Simulation summary

LaAu2Ga2 [P4/nmm]
functional: r2SCAN
interband imaginary permittivity ε″ at 0.5 eV: 67
interband imaginary permittivity ε″ at 0.75 eV: 36
interband imaginary permittivity ε″ at 1 eV: 31
interband imaginary permittivity ε″ at 1.25 eV: 24
interband imaginary permittivity ε″ at 1.5 eV: 21
interband imaginary permittivity ε″ at 2 eV: 17

Ta2ZrTiN4 [Cmmm]
functional: PBEsol
min. optical phonon freq. at Γ (imag. as negative): 97.47 cm⁻¹

LaZn2Al [Cmcm]
functional: r2SCAN
density of electronic states at εF: 0.28 per eV per atom

RbGdHgS3 [Cmcm]
functional: r²SCAN+rVV10
TN: 2.8 K
TMF: 7.4 K
Curie–Weiss temperature: -8.1 K
spin wave (SW) bandwidth WSW: 0.54 meV
maximum magnon propagation speed: 0.28 km/s

InAl [Cmcm]
functional: PBEsol
min. optical phonon freq. at Γ (imag. as negative): 31.02 cm⁻¹

HfTi6Sn4 [R-3m], (10-11)-oriented surface, terminated by a half layer of Hf, with TiSn beneath
functional: r2SCAN
vacuum work function: 4.07 eV

rock salt SrTe, substitutional Y impurity at the Sr site
functional: r²SCAN+rVV10 with HSE06 band edges
remark: further charges may be stable
(1+/0) thermodynamic transition level above the valence band edge: 2.30 eV
(1+/0) thermodynamic transition level below the conduction band edge: 0.15 eV

Ag3Sn2Ge3P6 [I-43m], vacancy on the Ag sublattice, Δμ at the growth limit of lowest defect ΔHf
functional: r²SCAN with HSE06 band edges
formation energy with the Fermi level at midgap: 0.09 eV

SrPd2SiP [I4mm]
functional: r2SCAN
reflectivity (450 nm): 33 %
reflectivity (550 nm): 47 %
reflectivity (633 nm): 53 %
reflectivity (650 nm): 53 %

CsKSnSe2S [C2/m]
functional: r²SCAN+rVV10
magnitude of the K quadrupole coupling constant: 0.573 MHz
position of the highest-frequency peak in the potassium NQR spectrum: 0.293 MHz
Vzz(Sn): -12.8 ×10²¹ V/m²
EFG asymmetry parameter η at the Sn site: 0.93
Vzz(S): -12.6 ×10²¹ V/m²
EFG asymmetry parameter η at the S site: 0.47

TlLiHgTe2 [I-4m2]
functional: AM05
electron effective mass m*: 0.45 mₑ

InGe2Sb [I-42d]
functional: SevenNet-l3i5 (machine-learned potential)
stiffness matrix element C44: 7.23 GPa
Poisson's ratio (Hill): 0.412
empirical-model Hv: 1.311 GPa
polycrystalline longitudinal sound velocity: 3.284 km/s
polycrystalline transverse sound velocity: 1.271 km/s
Debye temperature from elastic constants: 138.9 K

IrPt6Zn [C2/m]
functional: r2SCAN
Ir 5d orbital occupancy per atom: 7.9
Ir 5d-band center vs. EF (occupied states): -3.22 eV
Pt 5d orbital occupancy per atom: 9.0
Pt 5d-band center vs. EF (occupied states): -3.52 eV
Zn 3d orbital occupancy per atom: 10
Zn 3d-band center vs. EF (occupied states): -7.27 eV

Mg6Zn7InTe7Se7 [R3], (10-17)-oriented surface
functional: r2SCAN
surface energy: 0.47 J/m2

BS2 [P21/c], substitutional P impurity at the S site, 4e site at (0.39, 0.74, 0.78), most favorable growth conditions for the defect
functional: r²SCAN+rVV10 with HSE06 band edges
formation energy with the Fermi level at midgap: 1.32 eV

Fe2P2O7 [C2/m]
functional: r²SCAN+U
largest local spin moment inside an integration sphere: 3.48 μ_B

U2PN2 [P-3m1], (10-11)-oriented surface, film 11.6 angstroms in thickness
functional: LDA
remark: doubtful: the average over energy may be far from the value at the Fermi level itself, and can even change the other way
DOS near EF (about ±0.2 eV): 1.855 states/eV per atom

Ag2CuRhO4 [P2/m]
functional: HSE06
theoretical Eg: 0.82 eV

LaLuP2 [P4/mmm]
functional: LDA
E_form: -1.49 eV per atom

(NH4)2NaInF6 [Fm-3m], hole transport
functional: r²SCAN + spin-orbit coupling
remark: The holes are so heavy that they may hop rather than move in bands, which the calculation assumes
maximum power factor divided by relaxation time at room temperature: 22 ×10¹⁰ W/(m K² s)
maximum power factor divided by relaxation time at 600 K: 25 ×10¹⁰ W/(m K² s)
maximum power factor divided by relaxation time at 900 K: 25 ×10¹⁰ W/(m K² s)

SrGa [Cmcm]
functional: r2SCAN
width of the hyperbolic frequency range: 0.00 eV
mean ε2 over 800–2500 nm (interband only, no Drude term): 17

Pm-3m Mg3NF3(100) on Pnnm FeAs2(101)
functional: r²SCAN+rVV10
ideal work of separation (W_sep): 0.84 J/m2
shortest interatomic distance across the interface: 2.31 Å
interface dipole potential step ΔV: -1.33 eV

Ba3Pd4In4 [Immm]
functional: r2SCAN
average Bader volume of Ba: 26.0 Å³
average Bader volume of Pd: 26.9 Å³
average Bader volume of In: 24.2 Å³

CsGdS2 [P63/mmc]
functional: r2SCAN
E_form: -2.11 eV per atom

Zr2BiN [P63/mmc]
functional: SevenNet-0 (machine-learned potential)
remark: doubtful: it relaxed to a cell whose proportions differ from the given one's by over 8%
VRH shear modulus G: 32.66 GPa
modulus of elasticity (Hill average): 90.30 GPa
stiffness matrix element C11: 192.6 GPa
stiffness matrix element C12: 107.8 GPa
stiffness matrix element C13: 111.3 GPa
stiffness matrix element C33: 132.1 GPa

Mo2S3 [P21/m]
functional: r2SCAN
theoretical Eg: 0.00 eV

Mn2GeC [P63/mmc], (10-11)-oriented surface, Ge-terminated, with Mn and C beneath
functional: r2SCAN
vacuum work function: 4.29 eV

YbPt2Si [Pnma]
functional: r2SCAN
net magnetic moment μ: 0.00 μB per atom

Hf2VAl [P4/mmm]
functional: r2SCAN
Hf 5d partial density of states at the Fermi level per eV per Hf atom: 0.50
V 3d partial density of states at the Fermi level per eV per V atom: 0.54
Al 3p partial density of states at the Fermi level per eV per Al atom: 0.16

Hf2PdSi2 [P4/mbm]
functional: r2SCAN
Hf 5d orbital occupancy per atom: 3.2
Hf 5d-band center vs. EF (occupied states): -2.96 eV
Pd 4d orbital occupancy per atom: 9.2
Pd 4d-band center vs. EF (occupied states): -4.25 eV
Si 3p orbital occupancy per atom: 2.9
Si 3p-band center vs. EF (occupied states): -4.24 eV

GdHSe [P-6m2]
functional: r2SCAN
electron effective mass m*: 0.44 mₑ

Sr2CaNi7B2 [R-3m]
functional: r2SCAN
E_form: -0.22 eV per atom